DFT results

Within DFT (r2SCAN), AlScN₂ (C2/m) ((100) plane strained biaxially by +3%) is found to have a lattice constant a of 15.66 Å, a lattice constant b of 3.124 Å, a unit cell dimension c of 5.445 Å, a density of 3.973 g/cm³, an average nearest-neighbor distance of 2.128 Å and a shortest Al–neighbor distance in the first coordination shell of 2.065 Å. Within HSE06+SOC, p-type conduction in Cu₂MgSiTe₄ (I4̄2m) is found to have a 300 K Seebeck coefficient when doped to 1e+18 carriers per cubic centimeter of 448 uV/K, a 300 K Seebeck coefficient when doped to 1e+19 carriers per cubic centimeter of 256 uV/K, a 300 K Seebeck coefficient when doped to 1e+20 carriers per cubic centimeter of 98 uV/K and a 300 K Seebeck coefficient when doped to 1e+21 carriers per cubic centimeter of 33 uV/K. AgPS₃ (C2/m) was studied in hybrid DFT (HSE06), where its ε∞ equals 5.20, its refractive index (RI) equals 2.28, its birefringence magnitude equals 0.278, its below-bandgap Fresnel reflectance equals 0.152 and its electronic polarizability αe equals 15.5 Å³ per formula unit. Within DFT (r2SCAN), Li₂ZnW₂O₈ (P1̄) is found to have a square root of the a-axis mean-square displacement of W at 298 K of 0.065 Å, a √⟨u_b²⟩ of W at 298 K of 0.064 Å, a root-mean-square displacement of tungsten along the c axis at 298 K of 0.065 Å, a square root of the a-axis mean-square displacement of O at 298 K of 0.083 Å, a √⟨u_b²⟩ of O at 298 K of 0.084 Å and a root-mean-square displacement of oxygen along the c axis at 298 K of 0.085 Å. Within r2SCAN shifted to the HSE06 gap, Li6Ru2O7 (P-1) is found to have a static index of refraction (electronic only) of 3.06, an ε∞ of 9.39, a long-wavelength birefringence of 1.257, a birefringence (λ = 589 nm) of 1.727, a direct absorption edge (α = 1 μm⁻¹) of 0.99 eV and a theoretical onset–gap separation (E_onset − E_gap) of 0.11 eV. LiCd₂InS₄ (I4̄2m) was studied in SevenNet-0 (machine-learned potential), where its min. optical phonon freq. at Γ (imag. as negative) equals 64.54 1/cm. Within DFT (r2SCAN), BaRh₂In₂ (P4/nmm) is found to have an intensity reflection coefficient at 450 nm of 52 %, an intensity reflection coefficient at 550 nm of 59 %, an intensity reflection coefficient at 633 nm of 59 % and an intensity reflection coefficient at 650 nm of 59 %. Within HSE06 with r2SCAN's spin-orbit shift, the Ca(OH)₂/HfS₂ vdW heterojunction is found to have a theoretical band gap of the bottom layer of 2.01 eV and a theoretical band gap of the top layer of 5.13 eV.